r²SCAN gives Na3WO3F3 in R3 a mean electron effective mass of 3.10 m_e.
HSE predicts that C20H34N4O8 in P-1 has a calculated least direct gap of 4.88 eV and a calculated band gap with spin-orbit coupling of 4.87 eV.
r²SCAN gives Zr2TiSnO8 in P2 an electron Frohlich coupling of 3.63, an electron polaron binding of 310 meV, an electron polaron mass of 7.0 m_e and a mean longitudinal polar phonon of 81 meV.
r²SCAN gives BaCa4Pd2 in Ima2 a resistivity times mean free path along worst axis of 60.4 ×10⁻¹⁶ Ω m².
r²SCAN+rVV10 predicts that Rb2NaSbSe4 in I-42m has a bulk modulus of 19 GPa.
r²SCAN with HSE06 band edges gives O vacancy in KCa4(BO3)3 in Ama2 (site 4b at 0.25 0.03 0.59) (remark: further charges may be stable) a transition level above valence band (+2/0) of 3.71 eV, a transition level below conduction band (+2/0) of 2.78 eV, a transition level above valence band (0/-1) of 5.83 eV, a transition level below conduction band (0/-1) of 0.66 eV, a transition level above valence band (-1/-2) of 6.08 eV and a transition level below conduction band (-1/-2) of 0.40 eV.
PBEsol+D3(BJ) gives CO in Pnma (remark: doubtful: it relaxed to a cell whose proportions differ from the given one's by over 8%) a lowest optical phonon at the zone centre (negative if imaginary) of 22.54 cm⁻¹.
r²SCAN predicts that NbMn6Ge6 in P6/mmm has a bulk modulus of 149 GPa.
HSE06 + spin-orbit coupling predicts that p-type conduction in VOF3 in P21/c (remark: The holes are so heavy that they may hop rather than move in bands, which the calculation assumes) has a highest power factor over relaxation time (300 K) of 6.8 ×10¹⁰ W/(m K² s), a highest power factor over relaxation time (600 K) of 6.3 ×10¹⁰ W/(m K² s) and a highest power factor over relaxation time (900 K) of 5.8 ×10¹⁰ W/(m K² s).
r²SCAN+rVV10 shifted to the HSE06 gap predicts that CuP4Se3Cl in P21/c has a refractive index at 589 nm (at 7° from c) of 2.67, a refractive index at 589 nm (along b) of 2.67 and a refractive index at 589 nm (nearly perpendicular to the bc plane) of 2.98.
r²SCAN predicts that the (112) surface of LiNdSb2 in P4/nmm has a work function of 4.30 eV.
r²SCAN gives a self-trapped electron in Ag2TiF6 in P42/mnm a trapping energy of 0.77 eV, a level below conduction band of 1.68 eV, a distortion energy of 0.91 eV and a hopping barrier of 0.24 eV.